DFT results

crystal	symmetry	method	result
Ge2Si3	C2/m	DFT (PBEsol)	volume of the conventional unit cell (20 atoms) 423.3 Å³
intermetallic TiMg	P-6m2	DFT-LDA	volume of the conventional unit cell 35.67 Å³; number of formula units Z 1
C12H8AgN5S3	C2	r²SCAN+D3(BJ)	volume of the conventional unit cell (Z = 2) 730.4 Å³; volume per atom 12.59 Å³
intermetallic TiNbVW	F-43m	r2SCAN meta-GGA	volume of the conventional unit cell (16 atoms) 254.2 Å³; volume per atom 15.89 Å³
Al2AsSb	R3m	r2SCAN meta-GGA	volume of the conventional unit cell (hexagonal axes) 626.1 Å³; number of formula units Z 6
intermetallic NaHgIn	P6_3/mmc	r2SCAN meta-GGA	volume of the conventional unit cell (Z = 2) 147.3 Å³; volume per atom 24.55 Å³
strontium sulfide SrS2	I4/mcm	DFT (PBEsol)	volume of the conventional unit cell 277.3 Å³; number of formula units Z 4; volume per atom 23.11 Å³
intermetallic Ag2Cu3	R-3m	DFT-LDA	volume of the conventional unit cell (hexagonal axes, 15 atoms) 209.9 Å³
A15 RhV3	-	WC	volume of the conventional unit cell 106.0 Å³; number of atoms in the cell 8
La2OS2	Cmc2_1	DFT (PBEsol)	volume of the conventional unit cell (Z = 4) 444.8 Å³
Cl4Cs2O2Os	C2/m	SevenNet-l3i5+D3(BJ) (machine-learned potential)	volume of the conventional unit cell 490.3 Å³; number of formula units Z 2; volume per atom 27.24 Å³
Ca2IrH5	I4mm	MACE-MPA-0 (machine-learned potential)	volume of the conventional unit cell (Z = 2) 188.3 Å³
sodium gallium neptunium sulfide Na4GaNp3S8	R-3m	r2SCAN meta-GGA	volume of the conventional unit cell (hexagonal axes, 48 atoms) 1098 Å³
AgHgO4Sb	I-4	r2SCAN meta-GGA	volume of the conventional unit cell 238.3 Å³; number of formula units Z 2
I2N2NbSc	P-6m2	rSCAN	volume of the conventional unit cell 124.0 Å³; number of atoms in the cell 6
intermetallic ZrPtAl2	Pmma	DFT (PBEsol)	volume of the conventional unit cell (Z = 2) 131.3 Å³; volume per atom 16.42 Å³
intermetallic Ti2TaNbMo12	I4/mmm	DFT (PBEsol)	volume of the conventional unit cell 496.8 Å³; number of formula units Z 2
hexagonal La2O3	P-3m1	r2SCAN meta-GGA	volume of the conventional unit cell 81.90 Å³; number of formula units Z 1
LaO6RbSrTe	F-43m	PET-OMat-S (machine-learned potential)	volume of the conventional unit cell (Z = 4) 641.1 Å³
NbZrSe2Te2	Cm	rev-vdW-DF2	volume of the conventional unit cell (Z = 2) 305.9 Å³
magnesium cadmium selenide MgCd4Se5	I-4	PET-OMAD-S (machine-learned potential)	volume of the conventional unit cell 554.6 Å³; number of formula units Z 2
rocksalt-derived Mg2N3Nb	C2/m	HSE06 hybrid DFT	volume of the conventional unit cell (Z = 4) 247.7 Å³
potassium strontium indium iodide K3SrIn3I8	R-3m	r²SCAN+rVV10	volume of the conventional unit cell (hexagonal axes) 2017 Å³; number of formula units Z 3
magnesium lanthanum oxide MgLa2O4	I4/mmm	SevenNet-l3i5 (machine-learned potential)	volume of the conventional unit cell (14 atoms) 193.4 Å³